Computed values

r2SCAN+rVV10 with HSE06 band edges predicts that CuPd(110) on Ta2O5(111) (B-type pentoxide structure) has an electron barrier of 1.35 eV.
r2SCAN with HSE06 band edges predicts that YIn on GaN(0001) (remark: this method failed its lab check) has an electron barrier of 1.07 eV and a hole barrier of 2.08 eV.
r2SCAN+rVV10 with HSE06 band edges gives the TaO2(100) (P42/mnm)/InSbS3(001) (Pnma) contact (remark: this method failed a lab check: a barrier's change between two metals on one substrate) an electron barrier of 0.349 eV and a hole barrier of 1.80 eV.
r2SCAN with HSE06 band edges predicts that the V3Si/Cd2SeTe(001) interface (remark: this method failed a lab check: a barrier's change between two contacts on one III–V crystal; this method failed a lab check: a barrier's change between two nitrides or other such compounds on Si or Ge) has an electron barrier of -0.141 eV and a hole barrier of 1.24 eV.
r2SCAN with HSE06 band edges predicts that the LaH2/Si(111) interface (remark: this method failed its lab check) has an electron barrier of 0.25 eV and a hole barrier of 0.87 eV.
r2SCAN+rVV10 with HSE06 band edges gives the NdSb(100) (Fm-3m)/CaO(100) (Fm-3m) contact (remark: this method failed a lab check: a barrier's change between two metals on one substrate; 4f levels left out) an electron barrier of 2.43 eV and a hole barrier of 2.88 eV.
r2SCAN+rVV10 with HSE06 band edges gives Im-3m Mo(111) on Fm-3m CeO2(111) (remark: this method failed a lab check: a barrier's change between two metals on one substrate) an electron barrier of 0.74 eV and a hole barrier of 2.74 eV.
r2SCAN+rVV10 with HSE06 band edges predicts that the Au(111)–zircon-structured HfSiO4(101) interface has an electron barrier of 4.47 eV.
r2SCAN+rVV10 with HSE06 band edges gives the Pd(111)–wolframite-structured ZnWO4(010) interface an electron barrier of 1.11 eV.
r2SCAN+rVV10 with HSE06 band edges predicts that the Mg(10-10) (P63/mmc)/GaF3(01-12) (R-3c) contact (remark: this method failed a lab check: a barrier's change between two metals on one substrate) has an electron barrier of 0.20 eV and a hole barrier of 7.56 eV.
r2SCAN with hybrid band edges gives an a-Lu0.9Al0.1O1.5/1L MoS2 stack (remark: a learned potential made the glass; this method failed its lab check) an electron barrier of 3.189 eV and a hole barrier of 0.446 eV.
r2SCAN+rVV10 with HSE06 band edges predicts that the CoSi(100) (P213)/BaZrN2(001) (P4/nmm) contact (remark: this method failed a lab check: a barrier's change between two metals on one substrate) has an electron barrier of 0.0668 eV and a hole barrier of 1.92 eV.
r2SCAN+rVV10 with HSE06 band edges predicts that monolayer α-In2Se3 (octahedral In down) on Sb(0001) (remark: this method failed a lab check: a barrier's change between two contacts, against spectra) has an electron barrier of -0.432 eV and a hole barrier of 1.97 eV.
r2SCAN with HSE06 band edges predicts that Mo2C on diamond(001) (remark: this method failed its lab check) has an electron barrier of 3.93 eV and a hole barrier of 1.37 eV.
r2SCAN+rVV10 with HSE06 band edges predicts that CuPd(110) on Ga2O3(100) (β-gallia structure) has an electron barrier of 0.81 eV.
r2SCAN+rVV10 with HSE06 band edges gives the ZrTe2(0001) (P-3m1)/HgF2(111) (Fm-3m) contact (remark: this method failed a lab check: a barrier's change between two metals on one substrate) an electron barrier of 0.196 eV and a hole barrier of 2.29 eV.
r2SCAN+rVV10 with HSE06 band edges gives the HfN(100) (Fm-3m)/Sr3Ti2O7(001) (I4/mmm) contact (remark: this method failed a lab check: a barrier's change between two metals on one substrate) an electron barrier of -0.129 eV and a hole barrier of 3.58 eV.
r2SCAN+rVV10 with HSE06 band edges gives the Sn(100)–rock salt-structured NaCl(001) interface an electron barrier of 3.05 eV.
r2SCAN+rVV10 with HSE06 band edges predicts that the Ni2Ge(001) (Pnma)/ZrO2(210) (Pca21) contact (remark: this method failed a lab check: a barrier's change between two metals on one substrate) has an electron barrier of 1.77 eV and a hole barrier of 3.73 eV.
r2SCAN+rVV10 with HSE06 band edges gives the ZrS(001) (P4/nmm)/GaS(0001) (P63/mmc) contact (remark: this method failed a lab check: a barrier's change between two metals on one substrate) an electron barrier of 0.160 eV and a hole barrier of 2.12 eV.
r2SCAN+rVV10 with HSE06 band edges predicts that Y(0001) on YOF(0001) (rhombohedral oxyfluoride structure) has an electron barrier of 1.42 eV.
r2SCAN+rVV10 with HSE06 band edges gives the VN(100) (Fm-3m)/SrTiO3(100) (Pm-3m) contact (remark: this method failed a lab check: a barrier's change between two metals on one substrate) an electron barrier of 0.24 eV and a hole barrier of 3.10 eV.
r2SCAN with HSE06 band edges gives the ZrNi/Si(100) interface (remark: this method failed its lab check) an electron barrier of 0.42 eV and a hole barrier of 0.70 eV.
r2SCAN with HSE06 band edges gives the HfGe2/AlN(10-10) interface (remark: this method failed its lab check) an electron barrier of 2.45 eV and a hole barrier of 3.16 eV.
r2SCAN+rVV10 with HSE06 band edges predicts that the LaPd3(111) (Pm-3m)/SrCaGe(100) (Pnma) contact (remark: this method failed a lab check: a barrier's change between two metals on one substrate) has an electron barrier of 0.546 eV and a hole barrier of 0.310 eV.
r2SCAN with HSE06 band edges gives the Gd/BP(001) interface (remark: this method failed a lab check: a barrier's change between two contacts on one III–V crystal; this method failed a lab check: a barrier's change between two nitrides or other such compounds on Si or Ge; 4f levels left out) an electron barrier of 0.78 eV and a hole barrier of 1.17 eV.
r2SCAN with HSE06 band edges predicts that the ScSb/6H-SiC(0001) interface (remark: this method failed its lab check) has an electron barrier of 1.04 eV and a hole barrier of 1.87 eV.
r2SCAN+rVV10 with HSE06 band edges predicts that the Cu(111)–ilmenite-structured ZnTiO3(10−14) interface has an electron barrier of 1.59 eV.
r2SCAN with HSE06 band edges gives the Pt2Si/AlP(110) interface (remark: this method failed a lab check: a barrier's change between two contacts on one III–V crystal; this method failed a lab check: a barrier's change between two nitrides or other such compounds on Si or Ge) an electron barrier of 0.90 eV and a hole barrier of 1.36 eV.
r2SCAN+rVV10 with HSE06 band edges predicts that the HfGe2(010) (Cmcm)/CdS(100) (F-43m) contact (remark: this method failed a lab check: a barrier's change between two metals on one substrate) has an electron barrier of 0.79 eV and a hole barrier of 1.32 eV.
r2SCAN with HSE06 band edges gives TiCu2Al on 4H-SiC(0001) (remark: this method failed its lab check) an electron barrier of 1.29 eV and a hole barrier of 1.85 eV.
r2SCAN with HSE06 band edges gives PtSn on Si(110) (remark: this method failed its lab check) an electron barrier of 0.65 eV and a hole barrier of 0.47 eV.